Formula, Symmetry, Method, Result
RhTe2, "C2/m, #12", PBE+D3(BJ), conventional cell volume (Z = 2) 139.5 Å³
ZrGe, "P63/mmc, #194", DFT-LDA, conventional cell volume (4 atoms) 80.99 Å³